Computed values

HfTiCN [R3m] by DFT-r2SCAN => CIE L* 56, CIELAB a* 6, yellowness (b*) -10, CIELAB chroma C* 12
Rh3Al [P6_3/mmc] by DFT-r2SCAN => CIE L* 86, CIELAB a* 1, yellowness (b*) 7, CIELAB chroma C* 7
WMo2 [I4/mmm] by DFT-r2SCAN => CIE L* 80, CIELAB a* 1, yellowness (b*) -1, CIELAB chroma C* 2
Fe3Pt2 [P4/mmm] by DFT-r2SCAN => CIE L* 81, CIELAB a* -2, yellowness (b*) 1, CIELAB chroma C* 2
Sr2MgNi4Sn3 [P-4m2] by DFT-r2SCAN => CIE L* 78, CIELAB a* 2, yellowness (b*) 8, CIELAB chroma C* 9
MgFeRhIr [F-43m] by DFT-r2SCAN => CIE L* 82, CIELAB a* 1, yellowness (b*) 0.00, CIELAB chroma C* 1
RbRhIrSb2 [I-4m2] by r2SCAN+rVV10 => CIE L* 73, CIELAB a* -7, yellowness (b*) 7, CIELAB chroma C* 10
La2AgGa2 [C2/m] by DFT-r2SCAN => CIE L* 78, CIELAB a* -1, yellowness (b*) 2, CIELAB chroma C* 2
ScPt7Si2 [I4/mmm] by DFT-r2SCAN => CIE L* 79, CIELAB a* 0.00, yellowness (b*) -1, CIELAB chroma C* 2
Cs5Hg19 [I4/m] by DFT-r2SCAN => CIE L* 69, CIELAB a* 0.00, yellowness (b*) -5, CIELAB chroma C* 5
La3Pt6Zn2 [Im-3m] by DFT-r2SCAN => CIE L* 75, CIELAB a* 5, yellowness (b*) 4, CIELAB chroma C* 6
YbAgGa2 [Pnma] by DFT-r2SCAN => CIE L* 79, CIELAB a* 2, yellowness (b*) -4, CIELAB chroma C* 5
La3HfSb5 [P6_3/mcm] by r2SCAN+rVV10 => CIE L* 75, CIELAB a* 0.00, yellowness (b*) 0.00, CIELAB chroma C* 0.00
SrCaNi2In4 [Amm2] by DFT-r2SCAN => CIE L* 76, CIELAB a* 0.00, yellowness (b*) -2, CIELAB chroma C* 3
Ho6Ni2Ga [Immm] by DFT-r2SCAN => CIE L* 79, CIELAB a* 1, yellowness (b*) 5, CIELAB chroma C* 5
CaLa2Te3 [Immm] by r2SCAN+rVV10 => CIE L* 43, CIELAB a* 13, yellowness (b*) -8, CIELAB chroma C* 16
La2Rh2Ag [P4/mbm] by DFT-r2SCAN => CIE L* 79, CIELAB a* -1, yellowness (b*) 2, CIELAB chroma C* 3
NbNi6Ga [P4/mmm] by DFT-r2SCAN => CIE L* 83, CIELAB a* 4, yellowness (b*) 1, CIELAB chroma C* 4
Ca3Cu2Ge4 [C2/m] by DFT-r2SCAN => CIE L* 71, CIELAB a* -3, yellowness (b*) -4, CIELAB chroma C* 5
La2Ni3Si2 [P21/c] by DFT-r2SCAN => CIE L* 77, CIELAB a* -1, yellowness (b*) 4, CIELAB chroma C* 4
Nb2VRu3 [Pmma] by DFT-r2SCAN => CIE L* 83, CIELAB a* 0.00, yellowness (b*) 0.00, CIELAB chroma C* 0.00
Sr3In4 [Immm] by DFT-r2SCAN => CIE L* 80, CIELAB a* -1, yellowness (b*) 7, CIELAB chroma C* 7
Pd9AuSb2 [P4/mmm] by DFT-r2SCAN => CIE L* 84, CIELAB a* -1, yellowness (b*) 2, CIELAB chroma C* 3
Nb2NiRh2 [C2/m] by DFT-r2SCAN => CIE L* 82, CIELAB a* 0.00, yellowness (b*) 2, CIELAB chroma C* 2